Computed values

compound & symmetry & functional & result \\
\hline
TlOF & Pbcm, #57 & DFT-r2SCAN & unit-cell volume 167.5 Å³; number of formula units Z 4 \\
Zn6S3Se2Te & P3m1 & DFT-r2SCAN & unit-cell volume 264.7 Å³; number of formula units Z 1 \\
Cs$_{3}$Na$_{3}$Lu$_{2}$F$_{12}$ & Ia$\bar{3}$d, #230 & DFT-r2SCAN & unit-cell volume 3174 Å³; number of formula units Z 8 \\
TiGe & F$\bar{4}$3m, #216 & DFT-PBE & unit-cell volume 199.5 Å³; number of atoms in the cell 8; volume per atom 24.94 Å³ \\
CeLi2Au3 & P4/mmm & DFT-r2SCAN & unit-cell volume 106.2 Å³; number of formula units Z 1 \\
In$_{2}$GaAlP$_{4}$ & Fmm2, #42 & GFN1-xTB (tight binding) & unit-cell volume 1525 Å³; number of atoms in the cell 64 \\
La2O2(CO3) & Ama2 & r²SCAN+rVV10 & unit-cell volume (Z = 4) 456.0 Å³ \\
face-centered cubic Au & - & WC & unit-cell volume (4 atoms) 69.33 Å³ \\
MnNiInSn & F-43m & PET-OMat-S (machine-learned potential) & unit-cell volume 293.9 Å³; number of formula units Z 4 \\
Pd$_{3}$Au & I4/mmm, #139 & MACE-MPA-0 (machine-learned potential) & unit-cell volume 129.3 Å³; number of atoms in the cell 8 \\
Cu$_{2}$HgSiSTe$_{3}$ & Cm, #8 & HSE03 & unit-cell volume 416.6 Å³; number of atoms in the cell 16; volume per atom 26.04 Å³ \\
Ni$_{5}$Si & Cmmm, #65 & MACE-MPA-0 (machine-learned potential) & unit-cell volume (12 atoms) 129.6 Å³ \\
ZrTe$_{2}$ & P$\bar{3}$m1, #164 & DFT (LDA) & unit-cell volume (Z = 1) 85.61 Å³ \\
BaY$_{2}$F$_{8}$ & C2/m, #12 & DFT-r2SCAN & unit-cell volume 308.0 Å³; number of formula units Z 2 \\
YCoGe & P6$_{3}$/mmc, #194 & DFT (LDA) & unit-cell volume (Z = 2) 101.6 Å³ \\
AlCo & P4/nmm, #129 & PET-OMat-S (machine-learned potential) & unit-cell volume (4 atoms) 49.99 Å³; volume per atom 12.50 Å³ \\
PtPdSb$_{4}$ & P4/mmm, #123 & PET-MAD-S 1.6 (machine-learned potential) & unit-cell volume (6 atoms) 145.1 Å³ \\
LaO(O$_{2}$) & Cmcm, #63 & DFT-r2SCAN & unit-cell volume 215.4 Å³; number of formula units Z 4 \\
CdO & F-43m & DFT-PBEsol & unit-cell volume (Z = 4) 130.0 Å³; volume per atom 16.26 Å³ \\
Pb$_{3}$Ta$_{2}$S$_{4}$ & R$\bar{3}$m, #166 & vdW-DF3-opt2 & unit-cell volume (hexagonal axes, 54 atoms) 1224 Å³ \\
ZrWC$_{2}$ & P4/mmm, #123 & PET-OMat-S (machine-learned potential) & unit-cell volume 46.26 Å³; number of formula units Z 1 \\
MgSeO$_{3}$ & R$\bar{3}$, #148 & rev-vdW-DF2 & unit-cell volume (hexagonal axes, 30 atoms) 396.3 Å³; volume per atom 13.21 Å³ \\
CuInIr4O8 & F-43m & DFT-PBE & unit-cell volume (Z = 4) 705.0 Å³ \\
PbCu$_{2}$SiS$_{4}$ & P3$_{2}$21, #154 & DFT-r2SCAN & unit-cell volume (24 atoms) 480.5 Å³ \\
BaMgAl$_{3}$ & F222, #22 & PET-OMat-S (machine-learned potential) & unit-cell volume (Z = 4) 505.4 Å³; volume per atom 25.27 Å³ \\
Rb$_{2}$HgSiS$_{4}$ & I$\bar{4}$2m, #121 & DFT-r2SCAN & unit-cell volume (16 atoms) 427.0 Å³ \\
Hf$_{4}$GeSi & I422, #97 & DFT-PBEsol & unit-cell volume 221.7 Å³; number of formula units Z 2 \\
Ti$_{6}$CuGa$_{2}$ & P$\bar{6}$2m, #189 & DFT-r2SCAN & unit-cell volume 145.0 Å³; number of atoms in the cell 9 \\
BaAu & Pm$\bar{3}$m, #221 & DFT-r2SCAN & unit-cell volume (2 atoms) 63.15 Å³ \\
Hf$_{2}$GeSiO$_{8}$ & I$\bar{4}$m2, #119 & PET-OMAD-S (machine-learned potential) & unit-cell volume 266.9 Å³; number of formula units Z 2 \\
Zn$_{2}$Hg$_{2}$SeTe$_{3}$ & P3m1, #156 & SG4 & unit-cell volume 238.4 Å³; number of formula units Z 1 \\
Cu$_{2}$WP$_{2}$Cl$_{2}$ & Fmm2, #42 & PBE+D3(BJ) & unit-cell volume (Z = 4) 595.1 Å³; volume per atom 21.25 Å³ \\